Q: What does PET-OMAD-S (machine-learned potential) give for RuScGe in P-62m?
A: The cell volume V is 141.7 Å³, the number of atoms in the cell is 9 and the volume per atom is 15.75 Å³.

Task: estimate the PET-OMAD-S (machine-learned potential) result for VGaMg2P4 in I-4.
Answer: cell volume 350.3 Å³, number of formula units Z 2 and volume per atom 21.89 Å³

Q: What does DFT (r2SCAN) give for Pu3Ga4Al7 in C2/m?
A: The volume of the conventional unit cell is 530.0 Å³, the number of atoms in the cell is 28 and the volume per atom is 18.93 Å³.

Q: What does DFT (LDA) give for AgCuZrMg in F-43m?
A: The volume of the conventional unit cell is 265.0 Å³ and the number of formula units Z is 4.

Q: What does r2SCAN+D3(BJ) give for SbAsSe3 in C2/m?
A: The unit cell volume is 520.1 Å³ and the number of atoms in the cell is 20.

Task: estimate the DFT (r2SCAN) result for Ni7Ti6 in I4/mmm.
Answer: cell volume V 341.4 Å³ and number of atoms in the cell 26

Task: estimate the SevenNet-l3i5 (machine-learned potential) result for Ba2Ga3Si in P-6m2.
Answer: unit-cell volume 170.0 Å³ and number of formula units Z 1

Task: estimate the SevenNet-l3i5 (machine-learned potential) result for SnFe4Ti3 in P4/mmm.
Answer: unit-cell volume (8 atoms) 107.3 Å³ and volume per atom 13.41 Å³

Task: estimate the PET-OMat-S (machine-learned potential) result for GaInCu2Co2 in P-6m2.
Answer: unit cell volume (6 atoms) 81.36 Å³

Task: estimate the DFT (r2SCAN) result for Ca7SnN6 in Ibam.
Answer: cell volume V 944.2 Å³ and number of formula units Z 4

Q: What does PET-OMAD-S (machine-learned potential) give for La3Pd4Pb4 in Immm (remark: doubtful: it relaxed to a cell whose proportions differ from the given one's by over 8%)?
A: The volume of the conventional unit cell (22 atoms) is 535.5 Å³ and the volume per atom is 24.34 Å³.

Task: estimate the DFT (r2SCAN) result for c-BP.
Answer: volume of the unit cell (Z = 4) 93.36 Å³ and volume per atom 11.67 Å³

Q: What does MACE-MPA-0 (machine-learned potential) give for ZnPdTi2 in P4/mmm?
A: The unit cell volume (4 atoms) is 63.00 Å³.

Task: estimate the GFN1-xTB (tight binding) result for PbGeSi4N8 in I-4.
Answer: unit cell volume (28 atoms) 326.1 Å³

Task: estimate the r2SCAN+rVV10 result for TiP3N6 in C2.
Answer: unit cell volume 215.6 Å³ and number of atoms in the cell 20

Q: What does DFT (PBEsol) give for zinc-blende ZnS in F-43m?
A: The unit cell volume (8 atoms) is 153.8 Å³.